Calculated properties

According to r2SCAN+rVV10, C8H2Ag5N5O9 [P-1] has an Ag 4d PDOS per atom integrated over occupied states of 9.8, an occupied Ag 4d band centre relative to the VBM of -2.47 eV, a C 2p PDOS per atom integrated over occupied states of 2.6, an occupied C 2p band centre relative to the VBM of -4.80 eV, an O 2p PDOS per atom integrated over occupied states of 4.5 and an occupied O 2p band centre relative to the VBM of -3.76 eV.

According to r2SCAN+U, Ba3FeRu2O9 [P63/mmc] (remark: may be too low, without LO-TO splitting) has an upper limit of the phonon spectrum of 702 cm⁻¹.